Sr5InGe2 (space group Fmmm), aluminum atom occupying an indium lattice site, 1 in 4 by DFT (r2SCAN) -> substitution energy 1.0 eV
WTi2VC4 (space group R-3m), iron atom occupying a tungsten lattice site, 1 in 4 by MACE-MPA-0 (machine-learned potential) -> substitution energy 1.5 eV
Sc3Pd4Ag (space group R-3m), Cu substituting for Pd (next to 3 Ag, 6 Pd and 5 Sc), 1 in 16 by hybrid DFT (HSE06) -> substitution energy 1.4 eV
ordered In0.25Ga0.75 (space group P4mm), cadmium atom occupying an indium lattice site, 1 in 8 by DFT (PBEsol) -> substitution energy 0.1 eV
MgLa2Rh3Ge4 (space group P-4m2), K substituting for La, 1 in 8 by DFT (r2SCAN) -> substitution energy 3.1 eV
Zn2SiO4 (space group I-42d), Be substituting for Zn, 1 in 8 by DFT (PBEsol) -> substitution energy -2.2 eV
gamma-Nb4N3 (space group I4/mmm), cobalt atom occupying a niobium lattice site (5-fold site), 1 in 20 by DFT (r2SCAN) -> substitution energy 2.1 eV
gamma-InSe (space group R3m), iridium atom occupying an indium lattice site (site 2 of 2), 1 in 14 by DFT (r2SCAN) (remark: doubtful: it includes the strain energy of another functional's geometry) -> substitution energy 3.0 eV
PbTi3O7 (space group P21/m), germanium atom occupying a lead lattice site, 1 in 4 by PET-OMat-S (machine-learned potential) -> substitution energy 0.5 eV
TiTaCo2Al4 (space group Pmm2), niobium atom occupying a tantalum lattice site, 1 in 4 by DFT (PBEsol) -> substitution energy -0.2 eV
Ga3Al3N4P2 (space group P-4m2), germanium atom occupying a phosphorus lattice site, 1 in 8 by MACE-MPA-0 (machine-learned potential) -> substitution energy 1.4 eV
Ru3Co4Ge2Si2 (space group P3m1), platinum atom occupying a ruthenium lattice site (7-fold site), 1 in 9 by DFT (r2SCAN) -> substitution energy -0.6 eV
HfMoN2 (space group P312), indium atom occupying a molybdenum lattice site (site 3 of 3), 1 in 9 by r²SCAN+SOC (remark: doubtful: it includes the strain energy of another functional's geometry) -> substitution energy 2.9 eV
Ge3N4 (space group I41/amd), ruthenium atom occupying a germanium lattice site (6-fold site), 1 in 12 by PET-OMat-S+D3(BJ) (machine-learned potential) -> substitution energy 2.1 eV
Mn2SnS4 (space group Cmmm), nitrogen atom occupying a sulfur lattice site (5-fold site), 1 in 16 by r²SCAN+rVV10 (remark: doubtful: it includes the strain energy of another functional's geometry) -> substitution energy 2.8 eV
Ag2TeI6, bismuth atom occupying a tellurium lattice site in a sheet, 1 in 4 by r²SCAN+SOC -> substitution energy -0.9 eV